DFT results

* Cu2O(SeO3) in P213: DFT-r2SCAN magnetic moment 1.00 μB per formula unit
* Ru4Pt2CoNiAl8 in I4/mmm: DFT-HSE06 (remark: doubtful; another spin order may be lower) magnetic moment 0.62 μB per formula unit